Simulation summary

Ni2LiP2 (#139) / phonons alone in r2SCAN, at 300 K / electron mean free path λ at 300 K (r2SCAN) 6.6 nm
Zr2SiAsSe2 (#115) / phonons alone in r2SCAN, at 300 K / electron mean free path λ at 300 K (r2SCAN) 6.0 nm
Ca2N (dicalcium nitride) (#166) / phonons alone in r2SCAN, at 300 K / electron mean free path λ at 300 K (r2SCAN) 34.3 nm
SrRhH2 (P4/mmm) / phonons alone in r2SCAN, at 300 K / electron mean free path λ at 300 K (r2SCAN) 41.7 nm
Zr2SiAs3 (P-4m2) / phonons alone in r2SCAN, at 300 K / electron mean free path λ at 300 K (r2SCAN) 7.5 nm
CrV7B8P4 (#187) / phonons alone in r2SCAN, at 300 K / electron mean free path λ at 300 K (r2SCAN) 6.6 nm
PtPdMgLi (#216) / phonons alone in r2SCAN, at 300 K / electron mean free path λ at 300 K (r2SCAN) 43.3 nm
Ca2IrH6 (Fm-3m) / phonons alone in r2SCAN, at 300 K / electron mean free path λ at 300 K (r2SCAN) 12.9 nm